Calculated properties

According to PET-MAD-S 1.6 (machine-learned potential), Au6ZnCu2 (P-1) has a cell volume (9 atoms) of 143.5 Å³ and a volume per atom of 15.95 Å³.

At the DFT (r2SCAN) level, orthorhombic Sc₃AgN (No. 74) shows a cell volume (Z = 4) of 343.0 Å³.

According to DFT (r2SCAN), BaPbO2 (P21/c) has a cell volume (16 atoms) of 355.4 Å³ and a volume per atom of 22.21 Å³.

According to DFT (r2SCAN), tetragonal LiMg₂Ni₃Al₂ (No. 123) has a cell volume (Z = 1) of 114.7 Å³.

At the r2SCAN+D4 level, trigonal Bi₇GaGe₈Te₂₀ (No. 156) shows a cell volume of 1132 Å³ and a number of atoms in the cell of 36.

At the DFT (r2SCAN) level, Sn4AsP3 (Pm-3m) shows a cell volume of 176.0 Å³, a number of formula units Z of 1 and a volume per atom of 22.00 Å³.

According to DFT (r2SCAN), trigonal LaScTeO₆ (No. 163) has a cell volume (18 atoms) of 253.8 Å³.

According to mBEEF, cubic LiNbOsSi (No. 216) has a cell volume (Z = 4) of 214.9 Å³.

According to DFT (r2SCAN), cubic Mg₁₂Pt₉Zn₄ (No. 216) has a cell volume (100 atoms) of 1681 Å³.

At the MACE-MPA-0+D3(BJ) (machine-learned potential) level, trigonal ordered WSe₀.₅Te₁.₅ (No. 156) shows a cell volume (6 atoms) of 140.6 Å³.

According to DFT (r2SCAN), orthorhombic Fe₂Pd₃ (No. 63) has a cell volume (20 atoms) of 283.4 Å³.

According to rev-vdW-DF2, tetragonal OsB (osmium monoboride) (No. 109) has a cell volume of 83.17 Å³ and a number of atoms in the cell of 8.